Formula, Symmetry, Functional, Linear dichroism of the O K edge [Mb], Depth of the O K edge's first peak under the conduction band by the Bethe-Salpeter equation [eV]
CrO3, Ama2, BSE on r2SCAN, 2.99, 1.7